ordered Ge₀.₂₅Si₀.₇₅ (space group P6̄m2) by DFT-PBEsol -> calculated band gap 0.2 eV
Zr2Ti2BiSb (space group I4mm) by hybrid DFT (HSE06) -> near-Fermi-level density of states (DOS, window half-width ≈ 0.2 eV) 0.485 states/eV per atom, Hill-averaged shear modulus GH 46.06 GPa, aggregate Young's modulus Y (VRH) 122.5 GPa, c11 165.8 GPa, c12 102.3 GPa, c13 92.02 GPa